Calculated properties

MnCu<sub>7</sub>Zn<sub>4</sub> in P-1 by r2SCAN → Mn-3d N(E<sub>F</sub>) per eV per Mn atom 0.42, Cu-3d N(E<sub>F</sub>) per eV per Cu atom 0.071, Zn-3d N(E<sub>F</sub>) per eV per Zn atom 0.007
Pd5PtIn2 in Pbam by r2SCAN → Pd-4d N(E<sub>F</sub>) per eV per Pd atom 0.73, Pt-5d N(E<sub>F</sub>) per eV per Pt atom 1.02, In-5s N(E<sub>F</sub>) per eV per In atom 0.19, In-5p N(E<sub>F</sub>) per eV per In atom 0.15
Ag3GeTe4 in I-42m by r2SCAN+rVV10 → Ag-4d N(E<sub>F</sub>) per eV per Ag atom 0.27, Ge-4s N(E<sub>F</sub>) per eV per Ge atom 0.012, Ge-4p N(E<sub>F</sub>) per eV per Ge atom 0.046, Te-5s N(E<sub>F</sub>) per eV per Te atom 0.005, Te-5p N(E<sub>F</sub>) per eV per Te atom 0.92
Ti<sub>3</sub>Sb in Pmmn by r2SCAN → Ti-3d N(E<sub>F</sub>) per eV per Ti atom 0.92, Sb-5s N(E<sub>F</sub>) per eV per Sb atom 0.012, Sb-5p N(E<sub>F</sub>) per eV per Sb atom 0.096
MgAg<sub>2</sub>In in P6<sub>3</sub>/mmc by r2SCAN → Ag-4d N(E<sub>F</sub>) per eV per Ag atom 0.039, In-5s N(E<sub>F</sub>) per eV per In atom 0.064, In-5p N(E<sub>F</sub>) per eV per In atom 0.54
Ti<sub>2</sub>RhIr in Cmcm by r2SCAN → Ti-3d N(E<sub>F</sub>) per eV per Ti atom 0.50, Rh-4d N(E<sub>F</sub>) per eV per Rh atom 0.30, Ir-5d N(E<sub>F</sub>) per eV per Ir atom 0.12
Fe<sub>3</sub>Al in I4/mmm by r2SCAN → Fe-3d N(E<sub>F</sub>) per eV per Fe atom 0.53, Al-3p N(E<sub>F</sub>) per eV per Al atom 0.25
ordered VW<sub>0.8</sub>Mo<sub>0.2</sub> in P4/mmm by r2SCAN → V-3d N(E<sub>F</sub>) per eV per V atom 0.76, W-5d N(E<sub>F</sub>) per eV per W atom 0.57, Mo-4d N(E<sub>F</sub>) per eV per Mo atom 0.52
Sc<sub>2</sub>RuPt<sub>3</sub>Si<sub>4</sub> in P-4m2 by r2SCAN → Sc-3d N(E<sub>F</sub>) per eV per Sc atom 0.66, Ru-4d N(E<sub>F</sub>) per eV per Ru atom 0.39, Pt-5d N(E<sub>F</sub>) per eV per Pt atom 0.12, Si-3p N(E<sub>F</sub>) per eV per Si atom 0.19
La<sub>3</sub>Co<sub>2</sub>Zn<sub>4</sub> in C2/m by r2SCAN → La-5d N(E<sub>F</sub>) per eV per La atom 0.68, La-4f N(E<sub>F</sub>) per eV per La atom 0.095, Co-3d N(E<sub>F</sub>) per eV per Co atom 0.59, Zn-3d N(E<sub>F</sub>) per eV per Zn atom 0.009
La<sub>2</sub>MgRh<sub>4</sub>P<sub>3</sub> in P-4m2 by r2SCAN → La-5d N(E<sub>F</sub>) per eV per La atom 0.45, La-4f N(E<sub>F</sub>) per eV per La atom 0.079, Rh-4d N(E<sub>F</sub>) per eV per Rh atom 0.50, P-3p N(E<sub>F</sub>) per eV per P atom 0.26
LaHf<sub>2</sub>Ir<sub>2</sub> in I4/mmm by r2SCAN → La-5d N(E<sub>F</sub>) per eV per La atom 1.19, La-4f N(E<sub>F</sub>) per eV per La atom 0.086, Hf-5d N(E<sub>F</sub>) per eV per Hf atom 0.92, Ir-5d N(E<sub>F</sub>) per eV per Ir atom 0.25
LaHfIr in P4/nmm by r2SCAN → La-5d N(E<sub>F</sub>) per eV per La atom 1.42, La-4f N(E<sub>F</sub>) per eV per La atom 0.12, Hf-5d N(E<sub>F</sub>) per eV per Hf atom 0.93, Ir-5d N(E<sub>F</sub>) per eV per Ir atom 0.35
VPd6Cd in P4/mmm by r2SCAN → V-3d N(E<sub>F</sub>) per eV per V atom 0.86, Pd-4d N(E<sub>F</sub>) per eV per Pd atom 0.58, Cd-4d N(E<sub>F</sub>) per eV per Cd atom 0.009
InTe<sub>2</sub> in C2/m by r2SCAN+rVV10 → In-5s N(E<sub>F</sub>) per eV per In atom 0.030, In-5p N(E<sub>F</sub>) per eV per In atom 0.012, Te-5s N(E<sub>F</sub>) per eV per Te atom 0.002, Te-5p N(E<sub>F</sub>) per eV per Te atom 0.068
Pd<sub>2</sub>ScF<sub>8</sub> in C2/m by r2SCAN → Pd-4d N(E<sub>F</sub>) per eV per Pd atom 0.41, Sc-3d N(E<sub>F</sub>) per eV per Sc atom 0.005, F-2p N(E<sub>F</sub>) per eV per F atom 0.032
Ta<sub>2</sub>WTe<sub>6</sub> in C2/m by r2SCAN+rVV10 → Ta-5d N(E<sub>F</sub>) per eV per Ta atom 0.38, W-5d N(E<sub>F</sub>) per eV per W atom 0.43, Te-5s N(E<sub>F</sub>) per eV per Te atom 0.006, Te-5p N(E<sub>F</sub>) per eV per Te atom 0.19
MnRuAs in P-62m by r2SCAN → Mn-3d N(E<sub>F</sub>) per eV per Mn atom 0.16, Ru-4d N(E<sub>F</sub>) per eV per Ru atom 0.31, As-4s N(E<sub>F</sub>) per eV per As atom 0.013, As-4p N(E<sub>F</sub>) per eV per As atom 0.077
NaFeVSe<sub>3</sub> in P2<sub>1</sub>/m by r2SCAN → Fe-3d N(E<sub>F</sub>) per eV per Fe atom 0.29, V-3d N(E<sub>F</sub>) per eV per V atom 0.33, Se-4p N(E<sub>F</sub>) per eV per Se atom 0.12
Sr<sub>3</sub>La<sub>3</sub>MgTe<sub>8</sub> in R-3m by r2SCAN+rVV10 → Sr-4d N(E<sub>F</sub>) per eV per Sr atom 0.34, La-5d N(E<sub>F</sub>) per eV per La atom 0.84, La-4f N(E<sub>F</sub>) per eV per La atom 0.066, Te-5s N(E<sub>F</sub>) per eV per Te atom 0.001, Te-5p N(E<sub>F</sub>) per eV per Te atom 0.027
Sr<sub>4</sub>MnRuO<sub>8</sub> in P4/mmm by r2SCAN+U → Sr-4d N(E<sub>F</sub>) per eV per Sr atom 0.011, Mn-3d N(E<sub>F</sub>) per eV per Mn atom 0.15, Ru-4d N(E<sub>F</sub>) per eV per Ru atom 0.86, O-2p N(E<sub>F</sub>) per eV per O atom 0.067
Mn<sub>2</sub>FeGe in F-43m by r2SCAN → Mn-3d N(E<sub>F</sub>) per eV per Mn atom 0.53, Fe-3d N(E<sub>F</sub>) per eV per Fe atom 0.83, Ge-4s N(E<sub>F</sub>) per eV per Ge atom 0.028, Ge-4p N(E<sub>F</sub>) per eV per Ge atom 0.24
La2MgZn4Ge3 in P-4m2 by r2SCAN → La-5d N(E<sub>F</sub>) per eV per La atom 0.57, La-4f N(E<sub>F</sub>) per eV per La atom 0.10, Zn-3d N(E<sub>F</sub>) per eV per Zn atom 0.008, Ge-4s N(E<sub>F</sub>) per eV per Ge atom 0.035, Ge-4p N(E<sub>F</sub>) per eV per Ge atom 0.13
Ti<sub>4</sub>GaSbN<sub>2</sub> in P-6m2 by r2SCAN → Ti-3d N(E<sub>F</sub>) per eV per Ti atom 1.28, Ga-4s N(E<sub>F</sub>) per eV per Ga atom 0.031, Ga-4p N(E<sub>F</sub>) per eV per Ga atom 0.26, Sb-5s N(E<sub>F</sub>) per eV per Sb atom 0.030, Sb-5p N(E<sub>F</sub>) per eV per Sb atom 0.53, N-2p N(E<sub>F</sub>) per eV per N atom 0.074